Calculated properties

Task: estimate the HSE result for TaMo (C2/m).
Answer: unit cell volume 199.4 Å³, number of formula units Z 6 and volume per atom 16.62 Å³

Q: What does r2SCAN+rVV10 give for Li₂Y₂PaSe₆ (C2/m)?
A: The cell volume V is 557.3 Å³ and the number of formula units Z is 2.

Q: What does r²SCAN give for vacancy-ordered double perovskite cesium hexabromostannate(IV)?
A: The unit cell volume (36 atoms) is 1326 Å³ and the volume per atom is 36.84 Å³.

Q: What does r²SCAN give for ScCuS₂ (R3̄m)?
A: The unit cell volume (hexagonal axes) is 261.5 Å³ and the number of atoms in the cell is 12.

Task: estimate the BLYP result for MgAg₂SnSSe₃ (Cm).
Answer: conventional cell volume (Z = 2) 462.8 Å³

Q: What does HSE12s give for TaMo₅ (P2/m)?
A: The unit cell volume (6 atoms) is 94.23 Å³.

Q: What does r²SCAN give for cubic hafnium dioxide?
A: The unit-cell volume (12 atoms) is 127.5 Å³.

Q: What does vdW-DF-C09 give for AlBNSb (Pmm2)?
A: The unit cell volume (Z = 2) is 128.8 Å³.

Q: What does GGA-PBEsol give for Mg2CrSeO8 (Amm2)?
A: The cell volume V (Z = 2) is 291.3 Å³.

Task: estimate the HSE result for Na₂CaHfTe₄ (P2/m).
Answer: volume of the conventional unit cell 245.2 Å³ and number of formula units Z 1

Q: What does r2SCAN+rVV10 give for CsTlSb (P1̄)?
A: The cell volume V is 246.6 Å³ and the number of atoms in the cell is 6.

Task: estimate the HSE result for LaPdP (I4₁md).
Answer: volume of the unit cell 253.3 Å³, number of formula units Z 4 and volume per atom 21.11 Å³